Calculated properties

## Fe0.62Mo0.12B0.26 amorphous alloy
r²SCAN results
remark: a learned potential made the glass
phonon entropy S_ph (T = 300 K): 2.86 k_B per atom
zero-point energy: 52.6 meV/atom

## a-Ge0.35Sb0.26Se0.39
r2SCAN+rVV10 results
remark: a learned potential made the glass
phonon entropy S_ph (T = 300 K): 4.99 k_B per atom
zero-point energy: 25.0 meV/atom

## a-Ta0.62Zr0.27Si0.06Ba0.05O2.26
r2SCAN+rVV10 results
remark: a learned potential made the glass
phonon entropy S_ph (T = 300 K): 2.43 k_B per atom
zero-point energy: 71.7 meV/atom

## a-W0.41Si0.17N0.42
r²SCAN results
remark: a learned potential made the glass
phonon entropy S_ph (T = 300 K): 2.59 k_B per atom
zero-point energy: 67.7 meV/atom

## a-Zn0.38Sn0.37In0.25O1.5
r2SCAN+rVV10 results
remark: a learned potential made the glass
phonon entropy S_ph (T = 300 K): 2.60 k_B per atom
zero-point energy: 62.8 meV/atom

## a-La0.4Sr0.36Zr0.24O1.44
r2SCAN+rVV10 results
remark: a learned potential made the glass
phonon entropy S_ph (T = 300 K): 3.04 k_B per atom
zero-point energy: 52.0 meV/atom

## a-SiZrLaOxNy (Si:Zr:La = 66:19:15, O:N = 84:16)
r2SCAN+rVV10 results
remark: a learned potential made the glass
phonon entropy S_ph (T = 300 K): 1.94 k_B per atom
zero-point energy: 91.5 meV/atom

## a-HfYOxNy (Hf:Y = 53:47, O:N = 90:10)
r2SCAN+rVV10 results
remark: a learned potential made the glass
phonon entropy S_ph (T = 300 K): 2.55 k_B per atom
zero-point energy: 63.2 meV/atom

## a-HfZrLaOxNy (Hf:Zr:La = 39:36:25, O:N = 60:40)
r2SCAN+rVV10 results
remark: a learned potential made the glass
phonon entropy S_ph (T = 300 K): 2.61 k_B per atom
zero-point energy: 63.0 meV/atom

## a-Ge0.27Se0.73
r2SCAN+rVV10 results
remark: a learned potential made the glass
phonon entropy S_ph (T = 300 K): 4.83 k_B per atom
zero-point energy: 28.5 meV/atom

## a-Zr0.39Te0.61O2
r2SCAN+rVV10 results
remark: a learned potential made the glass
phonon entropy S_ph (T = 300 K): 2.67 k_B per atom
zero-point energy: 64.4 meV/atom

## a-Nb0.4Hf0.3La0.2Ti0.1O2.1
r2SCAN+rVV10 results
remark: a learned potential made the glass
phonon entropy S_ph (T = 300 K): 2.47 k_B per atom
zero-point energy: 67.6 meV/atom